Formula & Space group & Method & Reflectivity (450 nm) [%] & Reflectivity (550 nm) [%] & Reflectivity (633 nm) [%] & Reflectivity (650 nm) [%] \\
\hline
PdPtCu2 & R3m & r²SCAN & 59 & 62 & 66 & 66 \\
Sr2Ir4ZnSn3 & P-4m2 & r²SCAN & 52 & 55 & 57 & 57 \\
Ca3MgZn3 & C2/m & r²SCAN & 70 & 76 & 78 & 78 \\
Ca3Zn4In2 & C2/m & r²SCAN & 53 & 63 & 68 & 70 \\